| formula | symmetry | method | vibrational entropy (50 K) [J/(mol K)] | vibrational entropy (100 K) [J/(mol K)] | vibrational entropy (200 K) [J/(mol K)] | vibrational entropy (298 K) [J/(mol K)] | vibrational entropy (600 K) [J/(mol K)] | vibrational entropy (1000 K) [J/(mol K)] |
|---|---|---|---|---|---|---|---|---|
| Cs₂NaC₆N₉ | #176 | DFT-r2SCAN | 79 | 191 | 347 | 461 | 697 | 893 |